r²SCAN predicts that Be3MnN3 (C2221) has a volume of the unit cell of 226.5 Å³ and a number of atoms in the cell of 28. r²SCAN gives Zr2In (Cmcm) a volume of the unit cell (Z = 4) of 268.5 Å³ and a volume per atom of 22.37 Å³. GGA-PBEsol predicts that monoclinic ordered FeCu<sub>2</sub>Al<sub>2.5</sub>In<sub>1.5</sub> (C2) has a volume of the unit cell (28 atoms) of 425.3 Å³ and a volume per atom of 15.19 Å³. rVV10 gives SnIn4Te7 (P-3m1) a volume of the unit cell of 390.8 Å³ and a number of formula units Z of 1.